Calculated properties

| crystal | symmetry | method | remark | result | lab value |
|---|---|---|---|---|---|
| trigonal gallium vanadate (GaVO₄) | P3₁21 | r2SCAN meta-GGA | - | optical permittivity ε_opt 3.26; lowest optical phonon frequency at Γ 31 cm⁻¹; top of the phonon spectrum at Γ with the LO–TO correction applied 1001 cm⁻¹ | - |
| trigonal Ta₂VO₆ (tantalum vanadium oxide) | P-31m | r2SCAN+U and HSE06 | has imaginary modes | optical permittivity ε_opt 4.72; refr. index 2.17; refractive index anisotropy (Δn) 0.272; reflectance in the transparent region below the gap 0.137; α_el 14.0 Å³ per formula unit; highest polar LO phonon frequency 718 cm⁻¹ | - |
| monoclinic Ba₂Zr₃S₈ (barium zirconium sulfide) | C2/m | r2SCAN and r2SCAN+rVV10 | - | optical permittivity ε_opt 5.92; ε_0 − ε_∞ 14.4; refr. index 2.43; refractive index anisotropy (Δn) 0.316; reflectance in the transparent region below the gap 0.174; α_el 52.8 Å³ per formula unit | - |
| monoclinic LuY₃O₆ (lutetium yttrium oxide) | C2 | r2SCAN meta-GGA | - | optical permittivity ε_opt 3.78; ε_0 − ε_∞ 9.01; refr. index 1.94; refractive index anisotropy (Δn) 0.002; reflectance in the transparent region below the gap 0.103; α_el 16.8 Å³ per formula unit | - |
| rhombohedral GaAl₂VO₆ (gallium aluminum vanadium oxide) | R3 | HSE06 hybrid DFT | - | optical permittivity ε_opt 3.77; refr. index 1.94; refractive index anisotropy (Δn) 0.046; reflectance in the transparent region below the gap 0.103; α_el 10.5 Å³ per formula unit | - |
| In4Sn3O12 | P-1 | r2SCAN meta-GGA | - | optical permittivity ε_opt 4.40; ε_0 − ε_∞ 12.4; refr. index 2.10; refractive index anisotropy (Δn) 0.007; reflectance in the transparent region below the gap 0.126; α_el 29.4 Å³ per formula unit | - |
| cubic Hg₂Nb₂O₇ (mercury niobium oxide) | Fd-3m | r2SCAN meta-GGA | has imaginary modes | optical permittivity ε_opt 6.90; refr. index 2.63; refractive index anisotropy (Δn) 0.000; reflectance in the transparent region below the gap 0.201; α_el 22.8 Å³ per formula unit; highest polar LO phonon frequency 700 cm⁻¹ | - |
| trigonal ZnGeTeO₆ | P312 | HSE06 hybrid DFT | - | optical permittivity ε_opt 3.71; refr. index 1.93; refractive index anisotropy (Δn) 0.155; reflectance in the transparent region below the gap 0.100; α_el 11.0 Å³ per formula unit | - |
| orthorhombic yttrium oxyfluoride (YOF) | Pnma | HSE06 hybrid DFT | - | optical permittivity ε_opt 3.13; refr. index 1.77; refractive index anisotropy (Δn) 0.046; reflectance in the transparent region below the gap 0.077; α_el 3.87 Å³ per formula unit | YOF (orthorhombic): refractive index = 1.76 (at 589 nm) |
| stillwellite-type strontium borophosphate | - | HSE06 hybrid DFT | - | optical permittivity ε_opt 2.66; refr. index 1.63; refractive index anisotropy (Δn) 0.019; reflectance in the transparent region below the gap 0.058; α_el 7.89 Å³ per formula unit | - |
| C5H11KO8S | P21 | HSE06 hybrid DFT | - | optical permittivity ε_opt 2.46; refr. index 1.57; refractive index anisotropy (Δn) 0.026; reflectance in the transparent region below the gap 0.049; α_el 17.3 Å³ per formula unit | - |
| Ruddlesden–Popper Ba₃Sn₂O₇ | - | r2SCAN meta-GGA | - | optical permittivity ε_opt 4.12; ε_0 − ε_∞ 13.1; refr. index 2.03; refractive index anisotropy (Δn) 0.011; reflectance in the transparent region below the gap 0.116; α_el 22.6 Å³ per formula unit | - |